Calculated properties

HfSnO4 in P-4m2, at 12 GPa
functional: r2SCAN
(V − V0)/V0: -5.561 %